Simulation summary

At the DFT-r2SCAN level, Th2PON in P3m1 shows an isochoric specific heat at 298 K of 0.205 J/(g K). At the DFT-r2SCAN level, AgZnF3 in R-3 shows an isochoric specific heat at 298 K of 0.487 J/(g K). At the DFT-r2SCAN level, KBS2O8 in P4/ncc shows an isochoric specific heat at 298 K of 0.736 J/(g K). At the r2SCAN+rVV10 level, K5AuO2I2 in Pbam shows an isochoric specific heat at 298 K of 0.346 J/(g K). According to DFT-r2SCAN, CaGaO(BO3) in Ccc2 has an isochoric specific heat at 298 K of 0.635 J/(g K). At the r2SCAN+U level, Ba5Y8Mn4O21 in I4/m shows an isochoric specific heat at 298 K of 0.410 J/(g K). According to DFT-r2SCAN, Y3ScS6 in R-3 has an isochoric specific heat at 298 K of 0.452 J/(g K). At the DFT-r2SCAN level, Sr2Cu2CoO2Se2 in I4/mmm shows an isochoric specific heat at 298 K of 0.376 J/(g K).